First-principles data

Calculations on intermetallic MnRu3 [P4/mmm] with GGA-PBE yield a magnetic moment of 0.00 μB per formula unit.
Calculations on Ca3Pd2H7 [Immm] with r2SCAN+rVV10 yield a magnetic moment of 0.00 μB per formula unit.